Calculations on Hg$_{2}$SbF$_{6}$ (Cmmm) with r2SCAN+rVV10 yield a unit cell volume of 307.4 Å³, a number of formula units Z of 2 and a volume per atom of 17.08 Å³. Calculations on Cu$_{16}$NiGa$_{15}$Se$_{24}$S$_{8}$ (P1) with DFT-r2SCAN yield a cell volume (64 atoms) of 1335 Å³. Calculations on Mg2Cd4S3Se3 (P3m1) with PET-MAD-S 1.6 (machine-learned potential) yield a cell volume of 314.4 Å³, a number of atoms in the cell of 12 and a volume per atom of 26.20 Å³. Calculations on BaCo$_{4}$InO$_{7}$ (F-43m) with r2SCAN+U yield a volume of the conventional unit cell of 683.8 Å³, a number of formula units Z of 4 and a volume per atom of 13.15 Å³. Calculations on PdNi$_{5}$B$_{2}$ (Immm) with HISS yield a conventional cell volume (Z = 2) of 159.7 Å³ and a volume per atom of 9.981 Å³. With DFT-r2SCAN, we obtain for YHf4N5 (I4/m) a unit-cell volume (20 atoms) of 241.4 Å³. Calculations on Hf$_{3}$TiW$_{8}$ (R3m) with DFT-PBEsol yield a volume of the unit cell (hexagonal axes) of 638.7 Å³, a number of atoms in the cell of 36 and a volume per atom of 17.74 Å³. Calculations on hexagonal close-packed tungsten with DFT-PBE yield a unit-cell volume of 32.85 Å³, a number of atoms in the cell of 2 and a volume per atom of 16.42 Å³. Calculations on PbSiC$_{2}$ (P3m1) with PET-MAD-S 1.6 (machine-learned potential) yield a unit cell volume of 56.96 Å³ and a number of atoms in the cell of 4. With DFT-PBEsol, we obtain for PtSn4 (P4/nbm) a unit-cell volume (Z = 2) of 234.5 Å³. Calculations on CsCl-type ScAl with DFT-PBEsol yield a unit cell volume (Z = 1) of 37.32 Å³. With DFT-r2SCAN, we obtain for rhombohedral LN (R3c) a unit cell volume (hexagonal axes) of 316.7 Å³ and a number of atoms in the cell of 30. With optB86b-vdW, we obtain for SrRu$_{2}$GeAs (I4mm) a unit cell volume (Z = 2) of 191.3 Å³. Calculations on Pb$_{2}$SSe (P-4m2) with DFT-PBEsol yield a conventional cell volume of 295.5 Å³, a number of formula units Z of 2 and a volume per atom of 36.94 Å³. Calculations on Ca$_{3}$NiGa$_{3}$ (C2/m) with DFT-r2SCAN yield a unit cell volume of 642.9 Å³ and a number of formula units Z of 4. With revPBE+D3(BJ), we obtain for RbKO (P4/nmm) a volume of the conventional unit cell (Z = 2) of 148.5 Å³ and a volume per atom of 24.75 Å³. Calculations on CdAlAsSe (R3m) with DFT-r2SCAN yield a unit cell volume (hexagonal axes) of 304.8 Å³, a number of formula units Z of 3 and a volume per atom of 25.40 Å³. With DFT-r2SCAN, we obtain for magnesium selenide (MgSe) (P4$_{2}$22) a cell volume V (Z = 4) of 225.4 Å³. Calculations on Co$_{7}$Ge$_{3}$Si (P-6m2) with DFT-r2SCAN (remark: doubtful) yield a cell volume (Z = 1) of 131.0 Å³. With DFT-r2SCAN, we obtain for La$_{3}$ZrN$_{4}$ (P-1) a unit cell volume (Z = 2) of 270.1 Å³. Calculations on Ba(NH$_{3}$)$_{2}$Se$_{2}$ (P-1) with r2SCAN+rVV10 yield a unit cell volume (Z = 1) of 155.5 Å³ and a volume per atom of 14.14 Å³. With DFT-PBEsol, we obtain for SrMg$_{2}$AgSi (I4mm) a unit-cell volume (10 atoms) of 230.3 Å³. With PET-OMat-S (machine-learned potential), we obtain for CdHgSTe (Pm) a conventional cell volume of 251.1 Å³, a number of formula units Z of 2 and a volume per atom of 31.39 Å³. With r2SCAN+rVV10, we obtain for HgZn2Be7Te10 (C2) a unit cell volume (Z = 2) of 987.2 Å³. With rev-vdW-DF2, we obtain for Bi$_{4}$GeTe$_{7}$ (P-3m1) a volume of the unit cell (Z = 1) of 401.6 Å³. With WC, we obtain for AuAg (R-3m) a unit cell volume (hexagonal axes, 6 atoms) of 102.3 Å³ and a volume per atom of 17.05 Å³. With DFT-PBEsol, we obtain for FeTeO$_{3}$F (P2$_{1}$/c) (remark: not the ground state) a cell volume V (24 atoms) of 312.7 Å³. Calculations on Eu$_{2}$Co$_{3}$RuSi$_{4}$ (C222) with DFT-r2SCAN yield a conventional cell volume (20 atoms) of 316.4 Å³. With PET-OMAD-S (machine-learned potential), we obtain for LaPtGe$_{2}$ (Cmcm) a volume of the conventional unit cell of 331.3 Å³, a number of atoms in the cell of 16 and a volume per atom of 20.71 Å³. With DFT-r2SCAN, we obtain for TiPd2 (I4/mmm) a unit-cell volume of 91.68 Å³ and a number of formula units Z of 2. Calculations on calcium metaantimonate (CaSb$_{2}$O$_{6}$) (P4$_{2}$/mnm) with DFT-PBE yield a cell volume V of 232.7 Å³ and a number of formula units Z of 2. Calculations on RaBa2Lu2UO9 (P63/mmc) with DFT-r2SCAN yield a volume of the unit cell (30 atoms) of 500.4 Å³.